Calculated properties

Formula & Symmetry & Case & Method & Remark & Result \\
\hline
C & - & Mg migration by the interstitial mechanism, diamond-cubic, charge +2 & RPA+ on HSE06's orbitals & - & three-dimensional diffusion barrier 2.14 eV \\
garnet Y$_3$Al$_5$O$_{12}$ & - & interstitial sulfur (S$_\text{i}$) diffusion, q=-2 & HSE06 & r2SCAN's barrier changed by +0.52 eV from the smaller supercell to the larger, so it may not be converged in the cell's size; In r2SCAN a form with the displaced host atom further from the guest, or the host further rearranged, lies up to 0.4 eV below the lowest compact form & migration energy (E$_m$) parallel to [1 -1 -1] 2.15 eV \\
rutile germanium oxide & - & interstitial arsenic (As$_\text{i}$) diffusion, q=+3 & r2SCAN & - & migration energy (E$_m$) parallel to [0 1 0] 1.76 eV; upper bound on the 3D migration barrier 1.99 eV \\
Ge & - & Zr migration by the interstitial mechanism, diamond-cubic, charge +2, unpaired electrons: 2 & RPA+ on HSE06's orbitals & The program warned of gap_may_close & three-dimensional diffusion barrier 1.66 eV \\
Al2O3 & R-3c & Ga migration by the interstitial mechanism, corundum, charge +3 & r2SCAN & - & three-dimensional migration energy 2.74 eV \\
magnesia & - & oxygen-vacancy-assisted migration of oxygen-site chlorine, q=+3 & HSE06 & this method missed its lab check & three-dimensional diffusion barrier 2.07 eV \\
In2O3 & - & C migration by the interstitial mechanism, bixbyite, charge +4 & RPA+ on HSE06's orbitals & this method missed its lab check & three-dimensional diffusion barrier 1.81 eV \\
B1 strontia & - & strontium vacancy hopping, ion charge: 2, path: the easiest & r²SCAN on a learned potential's paths & - & diffusion energy barrier 1.76 eV \\
LiTaO3 & - & H migration by the interstitial mechanism, rhombohedral, charge +1 & CCSD(T) embedded in RPA+ & this method missed its lab check & energy barrier to migration along [1 -1 -1] 0.55 eV \\
La3Si2 & P4/mbm & La migration by the vacancy mechanism, path: the easiest & r²SCAN on a learned potential's paths & - & diffusion energy barrier 1.00 eV \\
zinc(II) oxide & - & zinc-vacancy-assisted migration of zinc-site scandium, q=-1 & r2SCAN & - & migration energy in the (0 0 1) plane 1.20 eV; highest transition state energy for dopant hopping 0.72 eV; upper bound on the 3D migration barrier 1.30 eV \\
Si3N4 & P63/m & Au migration by the interstitial mechanism, β-phase, charge -1 & HSE06 & - & migration energy (E$_m$) parallel to [0 0 1] 0.16 eV \\
zinc(II) selenide & - & zinc-vacancy-assisted migration of zinc-site aluminum, q=-1 & RPA+ on r²SCAN's orbitals & this method missed its lab check & three-dimensional diffusion barrier 1.52 eV \\
gallium antimonide & - & interstitial chlorine (Cl$_\text{i}$) diffusion, q=-1 & r2SCAN & not checked against measurements & three-dimensional diffusion barrier 1.04 eV \\